Calculated properties

r2SCAN+rVV10 predicts that UCs2S2F2 (C2/m) has an absolute value of the spin moment μS at the U site (SOC included) of 1.51 μB.